{"formula": "Ni₂Cu₃", "sg": "C2/m", "xc": "DFT-PBEsol", "volume [Å³ per atom]": 10.9}
{"formula": "KIn₃Sn", "sg": "P4/nmm", "xc": "DFT-r2SCAN", "density [g/cm³]": 5.39, "energy above competing phases [meV/atom]": -21, "cohesive energy [eV/atom]": 2.51, "states at Fermi level [per eV per atom]": 0.23}